Compound	Space group	Functional	Remark	Energy of mixing from CaCdGe and CaCdSi in the P4/nmm structure [meV/atom]
Ca4Cd4Si3Ge	I4mm	BEEF-vdW	doubtful: it includes the strain energy of another functional's geometry	0.581